| crystal | symmetry | theory | ε2^inter(3 eV) | ε2^inter(5 eV) |
|---|---|---|---|---|
| Sn4Pd6Sr | #187 | DFT-r2SCAN | 10 | 6.6 |
| Al2PtZr2 | #127 | DFT-r2SCAN | 14 | 9.2 |